[PBEsol] Hf3Ti2VN6 (P3m1), neutral N vacancy defect (Va_N) (site 4 of 6), 48 atoms/cell (remark: doubtful: the cells may differ in a second way, such as a distortion that only some of them made, so their differences needn't come from the stated change): density of states within about 0.4 eV of the Fermi level = 0.415 states/eV per atom
[r2SCAN] Bi12GaO20 (I23): density = 9.27 g/cm³, energy above competing phases = 23 meV/atom, cohesive energy = 3.95 eV/atom, states at Fermi level = 0.38 per eV per atom
[LDA] Sn3TeSeS4, sheet (remark: doubtful): mean electron effective mass = 0.33 m_e
[r2SCAN+rVV10] GdOAt (P4/nmm): Neel temperature = 3.1 K, mean field temperature = 13 K, Curie Weiss temperature = -29 K, magnon bandwidth = 0.97 meV, fastest magnon speed = 0.24 km/s
[r2SCAN] PdPtNi2GeSi (P4mm), -0.8% uniaxial strain along [110]: lowest optical phonon at the zone centre (negative if imaginary) = 90.46 cm⁻¹
[HSE06 + spin-orbit coupling] Ca3Ga2P4 (C2/c): undoped Seebeck coefficient with scattering by density of states (900 K) = 876 μV/K
[r2SCAN] Cu3Au-type ZrPt3: permittivity at 633 nm (ε1) = 12, permittivity at 633 nm (ε2) = 37
[r2SCAN] TiTaRh2 (P4/mmm): reflectance (450 nm) = 53 %, reflectance (550 nm) = 55 %, reflectance (633 nm) = 53 %, reflectance (650 nm) = 52 %
[r2SCAN] Na2ZnSiSe4 (I-42m): lowest optical phonon at the zone centre (negative if imaginary) = 61.46 cm⁻¹, mean electronic relative permittivity = 5.420, long-wavelength refractive index (mean over directions) = 2.328, birefringence (extraordinary less ordinary index) = 0.295
[HSE06] holmium aluminum borate (HoAl3(BO3)4) (R32), Mg-on-Al substitution (Mg_Al) (remark: further charges may be stable; 4f levels left out): transition level above valence band (0/-1) = 0.84 eV, transition level below conduction band (0/-1) = 6.69 eV
[r2SCAN] LaPdAuGe2 (P4/nmm), (0 0 1) surface plane, top layer Pd, then 2 Ge and, on the other side, top layer La, then Ge: mean surface energy = 1.37 J/m², mean tensile surface stress averaged over directions = 0.5 N/m
[r2SCAN] TiPtCu4 (F-43m) (remark: metallic, and in good metals electrons carry most of the heat): electronic thermal conductivity by Wiedemann Franz at 300 K = 30 W/(m K), bulk over shear modulus = 2.48, longitudinal sound speed = 5.17 km/s, transverse sound speed = 2.65 km/s, mean sound speed = 2.97 km/s, Debye temperature = 379 K, minimum lattice thermal conductivity = 1.1 W/(m K)
[r2SCAN + spin-orbit coupling] TaCoP (Pnma): spin magnetisation = 0.23 T
[r2SCAN] Na5RuO5 (C2/m): net magnetic moment = 0.00 μB/atom
[r2SCAN shifted to the HSE06 gap] PdRuO4 (P2_1/c): theoretical onset above band gap = 0.05 eV, onset of direct absorption at 10 per μm = 1.04 eV, direct absorption at 589 nm = 48 per μm, efficiency of an ideal solar cell 0.5 μm thick by direct absorption = 23.4 %
[PBEsol] ScBi2S4Br (C2/m) (remark: doubtful: it relaxed to a cell whose proportions differ from the given one's by over 8%; without LO-TO splitting): highest zone-center phonon frequency = 292 cm-1
[r2SCAN+U] Ruddlesden-Popper dicalcium manganate (I4_1/acd): rms displacement along one axis at 0 K (Ca) = 0.049 Å, rms displacement along one axis at 0 K (Mn) = 0.034 Å, rms displacement along one axis at 0 K (O) = 0.057 Å
[r2SCAN shifted to the HSE06 gap] ThBrF3 (Pnma): refractive index at 589 nm (along a) = 1.82, refractive index at 589 nm (along b) = 1.87, refractive index at 589 nm (along c) = 1.82
[r2SCAN] ordered MgGa2.5Al0.5 (Pbam): plasma frequency = 8.15 eV, rms Fermi velocity = 11.8 ×10⁵ m/s, resistivity times mean free path = 9.28 ×10⁻¹⁶ Ω m², lowest plasma frequency = 7.74 eV, highest plasma frequency = 8.43 eV, resistivity times mean free path along best axis = 8.79 ×10⁻¹⁶ Ω m²
[r2SCAN] Sc3CoAl3Si2 (P-62m): mean Bader basin volume (Sc) = 11.2 Å³, mean Bader basin volume (Co) = 27.4 Å³, mean Bader basin volume (Al) = 9.8 Å³, mean Bader basin volume (Si) = 28.6 Å³
[HSE06] NaCd2MoF8 (Cmmm): sizes of the largest moments within atomic spheres (Mo) = 1.76 μB
[vdW-DF2] tantalum arsenide (TaAs) (I4_1md), sheared by +4.5% between the [001] and [110] axes: lowest optical phonon at the zone centre (negative if imaginary) = 107.3 cm⁻¹
[r2SCAN and r2SCAN+rVV10] InSbSe3 (Cmc2_1): largest Pockels coefficient = 11.4 pm/V, largest n3r = 502 pm/V, largest n3r over the permittivity along the field = 15.4 pm/V
[r2SCAN+rVV10 shifted to the HSE06 gap] In2SiSeS2 (C2/m): theoretical onset above band gap = 0.21 eV, onset of direct absorption at 10 per μm = 2.02 eV, direct absorption at 589 nm = 11 per μm, efficiency of an ideal solar cell 0.5 μm thick by direct absorption = 27.2 %